Computed values

Compound & Space group & Functional & Result \\
\hline
cesium telluride & P6$_{3}$/mmc, hexagonal & PET-OMat-S (machine-learned potential) & unit-cell volume (6 atoms) 304.1 Å³ \\
CaNi$_{2}$Ge$_{2}$ & I4/mmm, tetragonal & PBEsol & volume of the unit cell 160.7 Å³; number of formula units Z 2; volume per atom 16.07 Å³ \\